{"formula": "cubic Cu3Rh", "sg": "Pm-3m", "xc": "r²SCAN", "interband imaginary permittivity ε″ at 3 eV": 14, "interband imaginary permittivity ε″ at 5 eV": 5.4}
{"formula": "cubic InLa12Si6", "sg": "Im-3", "xc": "r²SCAN", "interband imaginary permittivity ε″ at 3 eV": 10, "interband imaginary permittivity ε″ at 5 eV": 6.6}
{"formula": "tetragonal Ga4PtIr", "sg": "I41/amd", "xc": "r²SCAN", "interband imaginary permittivity ε″ at 0.5 eV": 86, "interband imaginary permittivity ε″ at 0.75 eV": 38, "interband imaginary permittivity ε″ at 1 eV": 36, "interband imaginary permittivity ε″ at 1.25 eV": 23, "interband imaginary permittivity ε″ at 1.5 eV": 14, "interband imaginary permittivity ε″ at 2 eV": 5.6}